DFT results

[r2SCAN+rVV10] hexagonal LiO(0001)/monoclinic Nb2O5(100) interface: work of separation per unit area = 0.616 J/m², minimum atom–atom distance between film and substrate = 1.91 angstrom, interface dipole (ID) = -1.34 eV
[r2SCAN+rVV10 and r2SCAN] antifluorite disodium selenide: electron polaron coupling constant α = 1.41, binding energy of the electron polaron = 40 meV, electron polaron effective mass = 0.33 mₑ, Frohlich coupling strength for holes = 4.54, polaron binding energy for holes = 136 meV, mean longitudinal optical phonon energy = 28 meV